Calculated properties

With r2SCAN, we obtain for Cu3SnP7 [P21/m] a volume per atom of 17.6 Å^3/atom.

Calculations on Ag6Zn6Bi [Immm] with r2SCAN yield a volume per atom of 16.8 Å^3/atom.